Computed values

- Cs2SeF2Cl4 in I4/mmm, +2.25% uniaxial strain along [110], other dimensions held: DFT-PBEsol min. optical phonon freq. at Γ (imag. as negative) -29.71 1/cm, mean electronic dielectric constant ε∞ 2.997, n∞ (orientational average) 1.731
- trigonal La3P2S in P-3m1, trigonal: r2SCAN+rVV10 interband ε2 at 3 eV 5.5, interband ε2 at 5 eV 6.4
- monoclinic Al2Cu2STe3 in C2, monoclinic, Si_Al center: DFT-HSE06 donor level (+/0) above Ev 1.36 eV, donor level (+/0) below Ec 0.70 eV, acceptor level (0/-) above Ev 1.45 eV, acceptor level (0/-) below Ec 0.61 eV
- monoclinic Bi3S6Sb in P21/m, monoclinic: r2SCAN+rVV10 calculated density 6.27 g/cc, energy relative to competing phases 2 meV per atom, atomization energy per atom 3.31 eV/atom
- tetragonal Ga5Mn2 in P4/mbm, tetragonal, temp. 600 K: DFT-r2SCAN median phonon group velocity (heat-carrying modes, minimum-κ direction) 1.7 km s⁻¹, median lifetime of heat-carrying phonons along the direction of lowest thermal conductivity 2.9 ps
- orthorhombic AlCuNi2 in Cmmm, orthorhombic: DFT-r2SCAN cell volume per atom 11.3 Å³/atom
- tetragonal spinel CuMn2O4: r2SCAN+U (remark: has imaginary modes; may be too low, without LO-TO splitting) largest phonon frequency in the Brillouin zone 610 1/cm
- monoclinic NpRb3Se6Sr2 in C2/m, monoclinic: r2SCAN+rVV10 electric field gradient (EFG) Vzz at strontium nuclei 2.25 ×10²¹ V/m², EFG asymmetry parameter η at the Sr site 0.16, Sr quadrupolar coupling constant CQ (absolute value) 16.6 MHz, highest nuclear quadrupole resonance frequency of strontium 2.76 MHz
- orthorhombic Al4NdNi in Cmcm, orthorhombic: DFT-r2SCAN cell volume per atom 17.8 Å³/atom
- monoclinic Ga2OY4 in P21/m, monoclinic, (10-1) facet: DFT-r2SCAN work function Φ 3.54 eV
- glaserite-type LuO8Rb3V2: DFT-r2SCAN electron density-of-states effective mass 2.7 m₀, conduction band effective density of states Nc at 300 K 1.1e+20 cm^-3, energy difference between the first and second conduction bands 0.00 eV, mh* 6.1 m₀, hole DOS mass mdh 15 m₀, effective valence band density of states (300 K) 1.5e+21 cm^-3
- tetragonal AgMgPd2 in P4/mmm, tetragonal: DFT-r2SCAN Mg–Pd nearest-neighbor distance 2.77 Å, Pd–Ag nearest-neighbor distance 2.77 Å